First-principles data

DFT-r2SCAN run on NaMgCd3InO6 [C2] finished: net moment per formula unit = 0.00 μB
DFT-r2SCAN run on orthorhombic BaCu4Te3 (barium copper telluride) [Cmcm] finished: net moment m per formula unit = 0.00 μ_B
r2SCAN+rVV10 run on tetragonal RbZnPS4 [I-4] finished: magnetic moment per formula unit = 0.00 μB
r2SCAN+rVV10 run on rhombohedral K2Pb(OH)6 [R-3] finished: net magnetic moment = 0.00 μB/formula unit
DFT-r2SCAN run on Pt15WSe16 [Fmm2] finished: total magnetic moment = 0.00 μB per formula unit
r2SCAN+U run on triclinic La8Cu7O19 (lanthanum copper oxide) [P-1] finished: magnetic moment per formula unit = 0.00 μB
r2SCAN+U run on Na2Mn3(AsO4)3 [C2/c] (remark: the magnetic order is undecided) finished: total spin moment = 14.0 μB/formula unit
DFT-PBEsol run on tetragonal GdNbO4 (gadolinium niobium oxide) [I41/a] (remark: other calculations of this phase find no net moment) finished: magnetic moment = 7.00 μB/formula unit